DFT-PBEsol gives Co4SbAs3S4 (R3) a conventional cell volume (hexagonal axes, Z = 3) of 517.9 Å³ and a volume per atom of 14.39 Å³. DFT (r2SCAN) gives Sr$_{5}$As$_{3}$O$_{12}$Cl (No. 176) a conventional cell volume (Z = 2) of 658.6 Å³. r2SCAN+rVV10 gives Mn$_{3}$SiSe$_{5}$ (No. 12) a conventional cell volume of 760.3 Å³ and a number of formula units Z of 4. EAM (force field) predicts that Cu$_{3}$AgCo (No. 107) has a conventional cell volume of 131.0 Å³ and a number of atoms in the cell of 10.